## SrLa$_{2}$SnO$_{6}$ (R$\bar{3}$), -4.5% uniaxial strain along [11-20]
DFT-r2SCAN results
min. optical phonon freq. at Γ (imag. as negative): 80.57 cm⁻¹
orientationally averaged electronic relative permittivity ε$_{r}$,∞: 4.040
polarization-averaged long-wavelength refractive index: 2.010

## Bi$_{2}$TeSe$_{2}$ (R3m)
r2SCAN+rVV10 results
average vibrational frequency of the bismuth atoms: 72 cm⁻¹
average vibrational frequency of the tellurium atoms: 99 cm⁻¹
average vibrational frequency of the selenium atoms: 114 cm⁻¹

## EuMgSi (Pnma)
DFT-r2SCAN results
first-neighbor distance r(Mg–Si): 2.75 Å
first-neighbor distance r(Eu–Si): 3.16 Å

## Sr$_{2}$CuAuAs$_{2}$ (P$\bar{6}$m2)
DFT-r2SCAN results
C$_{11}$: 144 GPa
C$_{12}$: 55.9 GPa
C$_{13}$: 27.5 GPa
C$_{33}$: 86.3 GPa
C$_{44}$: 32.8 GPa

## RhZn$_{2}$In (I$\bar{4}$m2)
DFT-r2SCAN results
rhodium electric field gradient (V$_{zz}$): -2.68 ×10²¹ V/m²
electric field gradient asymmetry η at the rhodium nucleus: 0.00
indium electric field gradient (V$_{zz}$): -6.42 ×10²¹ V/m²
electric field gradient asymmetry η at the indium nucleus: 0.00
absolute value of eQV_zz/h at the indium nucleus: 120 MHz
highest In NQR frequency: 20.0 MHz

## Nb6CuGa (Pm-3)
DFT-r2SCAN results
C$_{11}$: 299 GPa
C$_{12}$: 112 GPa
C$_{44}$: 45.7 GPa

## CuAu$_{6}$Zn$_{8}$ (R$\bar{3}$)
DFT-r2SCAN results
ρλ along the worst axis: 11.9 ×10⁻¹⁶ Ω m²

## Ga2SnI8 (C2/m)
r2SCAN+rVV10 results
volume: 43.5 Å3/atom

## KLiTlTaSe$_{4}$ (I222)
DFT-r2SCAN results
remark: without LO-TO splitting
highest optical phonon frequency at Γ: 293 cm⁻¹

## PoSe$_{3}$ (Cmcm)
HSE06 with spin-orbit coupling results
E$_{g}$ (HSE06+SOC): 0.14 eV
signed inversion gap at the HSE06 level (positive if normal, negative if inverted): 0.50 eV
topological energy gap from the HSE06 hybrid functional: 0.00 eV

## Hf$_{2}$NbSb (100) (P4/mmm), top layer NbSb, then 2 Hf
DFT-r2SCAN results
work function φ: 4.13 eV

## Ni$_{2}$Zr$_{3}$B$_{2}$N$_{3}$ (I4/mmm)
DFT-r2SCAN results
average Bader volume of Ni: 10.3 Å³
average Bader volume of Zr: 11.6 Å³
average Bader volume of B: 6.3 Å³
average Bader volume of N: 12.8 Å³

## C$_{17}$H$_{9}$Cl$_{2}$NO$_{3}$Pb (P$\bar{1}$)
r2SCAN+rVV10 results
C$_{24}$: 5.0 GPa
C$_{25}$: -4.9 GPa
C$_{26}$: -2.8 GPa
C$_{34}$: 6.1 GPa
C$_{35}$: -7.5 GPa
C$_{36}$: -5.0 GPa

## Y$_{2}$MgRh$_{3}$ (P$\bar{3}$m1)
DFT-r2SCAN results
C$_{11}$: 180 GPa
C$_{12}$: 86.9 GPa
C$_{13}$: 86.1 GPa
C$_{33}$: 179 GPa
C$_{44}$: 48.9 GPa
C$_{14}$: -2.7 GPa

## KBiHf$_{2}$O$_{6}$ (P4mm)
DFT (LDA) results
remark: doubtful: it includes the strain energy of another functional's geometry
heat of formation: -2.95 eV per atom

## Rb$_{2}$LiCmCl$_{6}$ (Fm$\bar{3}$m)
r2SCAN+rVV10 results
occupied Cl 3p band center relative to the valence band maximum: -1.62 eV

## Mg2CdZn2Te5 (I-4m2)
r2SCAN+rVV10 results
ω$_{max}$: 302 cm⁻¹
frequency of the highest longitudinal optical (LO) mode at the Γ point: 302 cm⁻¹
phonon band center: 135 cm⁻¹
Debye characteristic temperature from the first moment of the phonon spectrum: 259 K
largest phonon band gap: 50 cm⁻¹
zero-point vibrational energy: 25.1 meV/atom

## CaPtAuIn$_{2}$ (P4/nmm)
DFT-r2SCAN results
intraband plasma frequency: 5.22 eV
Fermi velocity v$_{F}$ (rms): 7.22 ×10⁵ m/s
ρ$_{0λ}$ product: 13.5 ×10⁻¹⁶ Ω m²
ω$_{p}$,min: 3.97 eV
largest principal plasma frequency: 5.74 eV
ρλ along the most favorable axis: 11.0 ×10⁻¹⁶ Ω m²

## Ti$_{8}$GaSb$_{2}$ (C2/m)
DFT-r2SCAN results
absolute value of eQV_zz/h at the antimony nucleus: 80.1 MHz
highest Sb NQR frequency: 23.8 MHz

## ZrMo$_{2}$O$_{8}$ (C2/m), O monovacancy, site 4i at 0.16 0 0.28
r2SCAN+rVV10 with HSE06 band edges results
remark: further charges may be stable
unpaired-electron count n$_{unp}$ at a net charge of +2: 0.00
unpaired-electron count n$_{unp}$ at a net charge of +1: 1

## BaAgP (P6$_{3}$/mmc)
DFT-r2SCAN results
computed E$_{g}$^dir: 0.78 eV

## ZrCuGeSi (P4/nmm)
DFT-r2SCAN results
heat of formation: -0.53 eV per atom

## MgLaCo$_{2}$P$_{2}$ (P$\bar{3}$m1)
DFT-PBEsol results
remark: without LO-TO splitting
highest optical phonon frequency at Γ: 406 cm⁻¹

## HgTeS$_{3}$ (P2$_{1}$/c)
DFT-r2SCAN results
O$_{2}$ mass uptake (step 1): 13.2 %